r2SCAN run on LaCu₂GaAl (space group I4̄m2) finished: resistivity times mean free path along worst axis = 18.3 ×10⁻¹⁶ Ω m²
r2SCAN run on LuInO3 (space group P63cm), (10-10) surface finished: surface energy = 1.24 J/m²
r2SCAN run on AgZnF₃ (space group R3̄), v_F⁰, F-rich finished: formation energy = 4.40 eV
r2SCAN run on Sc6OsCu5 (space group Immm) finished: density = 6.37 g/cm³, energy above competing phases = 2 meV/atom, cohesive energy = 4.63 eV/atom, states at Fermi level = 0.67 per eV per atom
r²SCAN+rVV10 run on GdSbO₂Br₂ (space group P4mm) finished: mean Bader basin volume (Gd) = 15.2 Å³, mean Bader basin volume (Sb) = 17.1 Å³, mean Bader basin volume (O) = 11.9 Å³, mean Bader basin volume (Br) = 30.7 Å³
HSE06 run on InₓY₁₋ₓN (x = 0.75) (space group P6₃mc), random alloy finished: calculated band gap with spin-orbit coupling = 1.50 eV
r²SCAN + spin-orbit coupling run on In₆S₇ (space group P2₁/m) (remark: The undoped crystal's own electrons and holes change the coefficient by 10 μV/K or more up to 10¹⁸ per cm³ at 600 K and up to 10¹⁹ at 900 K, and the second set's often at heavier doping and lower temperature too. Those values, of which some even have their sign reversed, hang on the gap, and on giving electrons and holes the same relaxation time. r2SCAN usually makes a gap too narrow. HSE06 gives these bands a gap of 0.81 eV) finished: undoped conductivity over relaxation time (300 K) = 0.00014 ×10¹⁸ per Ω m s, undoped conductivity over relaxation time (600 K) = 0.037 ×10¹⁸ per Ω m s, undoped conductivity over relaxation time (900 K) = 0.31 ×10¹⁸ per Ω m s
AM05 run on chalcopyrite CdGeAs₂ finished: formation energy = -0.07 eV per atom [expt.: formation enthalpy -64.8 kJ/mol]